Computed values

At the r2SCAN level, the Fe_Pd + Pd_Fe antisite pair in L12 FePd$_3$ (charge: 0) shows an antisite pair formation energy (nearby sites) of 0.27 eV.
At the r2SCAN+rVV10 level, Cr$_2$Se$_2$BrCl in Pmm2 shows a net spin moment of 1.00 Bohr magnetons per atom.
At the HSEsol level, the (100) surface of BaCrO4 in Pnma (9.0 Å film) shows a surface electron affinity (EA) of 2.72 eV.
At the r2SCAN level, calcium indium sulfide in Imma shows a conduction-band effective mass of 0.16 m_e.